Calculated properties

With DFT-LDA, we obtain for LaMn2AlGaB in P4mm a conventional cell volume (Z = 1) of 89.20 Å³.
With r2SCAN+U, we obtain for Rb12HgU5Br36 in P-1 a conventional cell volume (54 atoms) of 2058 Å³.
Calculations on PdPt2Al2 in P4/mbm with r2SCAN meta-GGA yield a conventional cell volume (Z = 2) of 148.7 Å³.
Calculations on Ni2NbSn in Fm-3m with LAK yield a conventional cell volume of 244.2 Å³ and a number of formula units Z of 4.